## monoclinic In2CuCa8 (space group C2/m, No. 12)
r2SCAN results
unscreened free-carrier plasma energy ħω_p: 1.99 eV
minimum principal-axis bare plasma energy ħω_p,min: 1.73 eV
lowest plasmon energy: 10.11 eV
plasmonic quality factor −ε_1/ε_2 at 633 nm: 0.59
solar absorptance of an opaque sample: 41 %
T_lum (film thickness 10 nm): 39 %

## monoclinic Pt6Ca2Sb (space group C2/m, No. 12)
r2SCAN results
unscreened free-carrier plasma energy ħω_p: 3.82 eV
minimum principal-axis bare plasma energy ħω_p,min: 3.43 eV
lowest plasmon energy: 11.87 eV
plasmonic quality factor −ε_1/ε_2 at 633 nm: 0.31
solar absorptance of an opaque sample: 39 %
T_lum (film thickness 10 nm): 26 %

## monoclinic ZnY6Te5 (space group C2/m, No. 12)
r2SCAN+rVV10 results
unscreened free-carrier plasma energy ħω_p: 3.25 eV
minimum principal-axis bare plasma energy ħω_p,min: 3.14 eV
lowest plasmon energy: 15.65 eV
solar absorptance of an opaque sample: 61 %
T_lum (film thickness 10 nm): 54 %
spectral width of the hyperbolic regime: 0.00 eV

## hexagonal Al2Ga4Sr3 (space group P-6m2, No. 187)
r2SCAN results
unscreened free-carrier plasma energy ħω_p: 3.58 eV
minimum principal-axis bare plasma energy ħω_p,min: 2.47 eV
lowest plasmon energy: 11.60 eV
plasmonic quality factor −ε_1/ε_2 at 633 nm: 0.18
solar absorptance of an opaque sample: 52 %
T_lum (film thickness 10 nm): 45 %

## orthorhombic Ga2InY6 (space group Immm, No. 71)
r2SCAN results
unscreened free-carrier plasma energy ħω_p: 1.31 eV
minimum principal-axis bare plasma energy ħω_p,min: 1.14 eV
lowest plasmon energy: 12.83 eV
plasmonic quality factor −ε_1/ε_2 at 633 nm: 0.16
solar absorptance of an opaque sample: 46 %
T_lum (film thickness 10 nm): 33 %

## cubic Mn2U (space group Fd-3m, No. 227)
r2SCAN results
unscreened free-carrier plasma energy ħω_p: 3.04 eV
lowest plasmon energy: 10.69 eV
plasmonic quality factor −ε_1/ε_2 at 633 nm: 0.26
solar absorptance of an opaque sample: 36 %
T_lum (film thickness 10 nm): 16 %
average imaginary part of the interband relative permittivity (800–2500 nm): 57

## tetragonal In2AuCuPd2Zr2 (space group P-4m2, No. 115)
r2SCAN results
unscreened free-carrier plasma energy ħω_p: 4.22 eV
minimum principal-axis bare plasma energy ħω_p,min: 4.06 eV
lowest plasmon energy: 12.88 eV
plasmonic quality factor −ε_1/ε_2 at 633 nm: 0.01
solar absorptance of an opaque sample: 48 %
T_lum (film thickness 10 nm): 38 %

## monoclinic Ag9Pd3Sr (space group C2/m, No. 12)
r2SCAN results
unscreened free-carrier plasma energy ħω_p: 5.34 eV
minimum principal-axis bare plasma energy ħω_p,min: 5.21 eV
lowest plasmon energy: 7.05 eV
plasmonic quality factor −ε_1/ε_2 at 633 nm: 0.87
solar absorptance of an opaque sample: 31 %
T_lum (film thickness 10 nm): 41 %

## Pd2RhGe (space group Fmmm)
r2SCAN results
unscreened free-carrier plasma energy ħω_p: 3.49 eV
minimum principal-axis bare plasma energy ħω_p,min: 3.21 eV
lowest plasmon energy: 23.15 eV
plasmonic quality factor −ε_1/ε_2 at 633 nm: 0.06
solar absorptance of an opaque sample: 39 %
T_lum (film thickness 10 nm): 17 %

## tetragonal Rh2ScSi (space group I4/mmm, No. 139)
r2SCAN results
unscreened free-carrier plasma energy ħω_p: 4.91 eV
minimum principal-axis bare plasma energy ħω_p,min: 2.18 eV
lowest plasmon energy: 15.91 eV
solar absorptance of an opaque sample: 47 %
T_lum (film thickness 10 nm): 28 %
spectral width of the hyperbolic regime: 0.78 eV

## tetragonal Al2Au7Mg (space group I4/mmm, No. 139)
r2SCAN results
unscreened free-carrier plasma energy ħω_p: 7.35 eV
minimum principal-axis bare plasma energy ħω_p,min: 6.90 eV
plasmonic quality factor −ε_1/ε_2 at 633 nm: 1.8
solar absorptance of an opaque sample: 18 %
T_lum (film thickness 10 nm): 28 %
spectral width of the hyperbolic regime: 0.00 eV

## cubic CoFe4Ta (space group F-43m, No. 216)
r2SCAN results
unscreened free-carrier plasma energy ħω_p: 3.15 eV
lowest plasmon energy: 9.56 eV
solar absorptance of an opaque sample: 39 %
T_lum (film thickness 10 nm): 17 %
average imaginary part of the interband relative permittivity (800–2500 nm): 47

## tetragonal AlRh4La2Si3 (space group P-4m2, No. 115)
r2SCAN results
unscreened free-carrier plasma energy ħω_p: 3.83 eV
minimum principal-axis bare plasma energy ħω_p,min: 2.43 eV
lowest plasmon energy: 15.33 eV
plasmonic quality factor −ε_1/ε_2 at 633 nm: 0.13
solar absorptance of an opaque sample: 42 %
T_lum (film thickness 10 nm): 33 %

## monoclinic Zn3Ag2Cu (space group C2/m, No. 12)
r2SCAN results
unscreened free-carrier plasma energy ħω_p: 8.51 eV
minimum principal-axis bare plasma energy ħω_p,min: 8.25 eV
lowest plasmon energy: 9.78 eV
plasmonic quality factor −ε_1/ε_2 at 633 nm: 1.2
solar absorptance of an opaque sample: 20 %
T_lum (film thickness 10 nm): 27 %

## orthorhombic Zn5Rh6Mg (space group Immm, No. 71)
r2SCAN results
unscreened free-carrier plasma energy ħω_p: 6.41 eV
minimum principal-axis bare plasma energy ħω_p,min: 6.29 eV
lowest plasmon energy: 16.00 eV
plasmonic quality factor −ε_1/ε_2 at 633 nm: 0.16
solar absorptance of an opaque sample: 34 %
T_lum (film thickness 10 nm): 34 %

## rhombohedral Y8PSe3S4 (space group R-3m, No. 166)
r2SCAN results
unscreened free-carrier plasma energy ħω_p: 3.84 eV
minimum principal-axis bare plasma energy ħω_p,min: 3.60 eV
lowest plasmon energy: 17.31 eV
plasmonic quality factor −ε_1/ε_2 at 633 nm: 1.3
solar absorptance of an opaque sample: 39 %
T_lum (film thickness 10 nm): 71 %